First-principles data

Q: What does r2SCAN+rVV10 with HSE06 band edges give for a Zr$_{La}$ center in SrLaSbTe (R3m) (growth conditions most conducive to defect formation)?
A: The formation energy with Fermi level at valence band top (charge +1) is 0.17 eV and the formation energy with Fermi level at valence band top (charge 0) is 1.07 eV.

Q: What does r2SCAN with HSE06 band edges give for a Cu$_{Cd}$ center in tetragonal copper cadmium germanium selenide (growth conditions most conducive to defect formation)?
A: The formation energy with Fermi level at valence band top (charge 0) is 0.70 eV and the formation energy with Fermi level at valence band top (charge -1) is 0.75 eV.

Q: What does r2SCAN with HSE06 band edges give for Co on Li's site in LiCa7Ge3H3 (Pnma) (in the growth that favours it most) (remark: further charges may be stable)?
A: The formation energy with Fermi level at valence band top (charge +1) is 0.73 eV, the formation energy with Fermi level at valence band top (charge 0) is 0.99 eV, the formation energy with Fermi level at valence band top (charge -1) is 2.10 eV and the formation energy with Fermi level at valence band top (charge -2) is 3.48 eV.

Q: What does r2SCAN with HSE06 band edges give for an Al$_{Ti}$ center in ScTiSbO$_{6}$ (P$\bar{3}$1c) (growth conditions most conducive to defect formation) (remark: further charges may be stable)?
A: The formation energy with Fermi level at valence band top (charge -1) is 2.35 eV.